DFT results

vdW-DF-cx gives rhombohedral Li2CuMn3O8 (space group R3m, no. 160) (remark: another spin order may be lower) a magnetic moment of 8.00 μB per formula unit.
r²SCAN predicts that NaRh4Ga2Bi2 (space group P4/mmm) has a total spin moment of 0.00 μB/formula unit.
r²SCAN+rVV10 gives orthorhombic CdBeS2 (space group Pna21, no. 33) a net magnetic moment of 0.00 μB per formula unit.
r²SCAN gives Sc3MnAl3Ge2 (space group P-62m) a total spin moment of 0.00 μB/formula unit.
r²SCAN gives trigonal Hf3MoAl2 (space group P-3m1, no. 164) a net magnetic moment of 0.00 μB/formula unit.
GGA-PBEsol gives hexagonal Fe2PBi (space group P-6m2, no. 187) (remark: another spin order may be lower) a magnetic moment of 2.13 μB per formula unit.
r²SCAN+rVV10 gives Na2Zr2P2O (space group I4/mmm) a magnetic moment of 0.00 μB/formula unit.
optPBE-vdW predicts that Pt2Fe5Pd (space group Imm2) (remark: another spin order may be lower) has a net magnetic moment of 14.32 μB/formula unit.